Computed values

NbMoCo6 (space group P-6m2, No. 187) by GGA-PBEsol => cell volume 90.03 Å³, number of atoms in the cell 8
Mg4SSe2Te (space group Fmm2, No. 42) by r²SCAN => volume of the unit cell (32 atoms) 860.3 Å³
AlIn2GaN4 (space group I-4, No. 82) by r²SCAN => unit cell volume 208.7 Å³, number of formula units Z 2
Al2Ga2SnAs2Se (space group C2, No. 5) by HSE => unit cell volume (Z = 2) 399.2 Å³
HgZnTe2 (space group R3m, No. 160) by r²SCAN => unit cell volume (hexagonal axes, 12 atoms) 382.9 Å³
ZnGa2Te4 (space group P-42m, No. 111) by DFT-LDA => unit-cell volume (Z = 1) 202.9 Å³
Ag4Sn (space group C2/m, No. 12) by r²SCAN => unit cell volume 184.8 Å³, number of atoms in the cell 10
SrAlSiP3 (space group P21, No. 4) by GGA-PBEsol => conventional cell volume 276.7 Å³, number of formula units Z 2